At the rVV10 level, Mn2NbO6 in C2/m, No. 12 (remark: another spin order may be lower) shows a total magnetic moment of 5.16 μB per formula unit.

At the r²SCAN level, Rh11Gd2H7 in P4/mmm, No. 123 shows a total magnetic moment of 0.00 μB per formula unit.